- In₄AsSb₃ (space group #160): DFT-PBEsol volume of the conventional unit cell (hexagonal axes) 792.7 Å³, number of formula units Z 3
- BP3N6 (space group P1): DFT-r2SCAN volume of the conventional unit cell (10 atoms) 99.40 Å³, volume per atom 9.940 Å³
- MnTiN₂ (space group #33): DFT-r2SCAN volume of the conventional unit cell (16 atoms) 195.7 Å³
- Zn₂Mn₂S₃Te (space group #6): MACE-MPA-0 (machine-learned potential) volume of the conventional unit cell 175.2 Å³, number of formula units Z 1
- Hf₄SSe₇ (space group #156): BEEF-vdW volume of the conventional unit cell 325.4 Å³, number of formula units Z 1
- Cd₂ZnSe₂Te (space group #156): PET-MAD-S 1.6 (machine-learned potential) volume of the conventional unit cell (Z = 1) 172.4 Å³
- Bi₈Te₉ (space group #166): PET-MAD-S 1.6+D3(BJ) (machine-learned potential) volume of the conventional unit cell (hexagonal axes) 1779 Å³, number of atoms in the cell 51
- Ba2CuZn (space group R3m): rVV10 volume of the conventional unit cell (hexagonal axes) 442.8 Å³, number of atoms in the cell 12
- In2AlAsSb2 (space group P3m1): PET-OMat-S (machine-learned potential) volume of the conventional unit cell (6 atoms) 192.0 Å³
- K₂MnO₃ (space group #63): r²SCAN+U volume of the conventional unit cell (Z = 4) 401.0 Å³
- FeW₄N₆ (space group #164): DFT-r2SCAN volume of the conventional unit cell 115.8 Å³, number of formula units Z 1
- CoNi₄ (space group #166): EAM (force field) volume of the conventional unit cell (hexagonal axes, 15 atoms) 165.4 Å³, volume per atom 11.03 Å³
- Zn₈N₄H₃F (space group #21): MS1 volume of the conventional unit cell 344.3 Å³, number of formula units Z 2, volume per atom 10.76 Å³
- yttrium chloride (YCl₃) (space group #12): DFT (LDA) volume of the conventional unit cell 448.6 Å³, number of atoms in the cell 16
- Sr2MgTeO6 (space group I4/m): DFT-r2SCAN volume of the conventional unit cell (20 atoms) 247.8 Å³
- beta-SrCN2 (space group R-3m): DFT-HSE06 volume of the conventional unit cell (hexagonal axes, 12 atoms) 207.6 Å³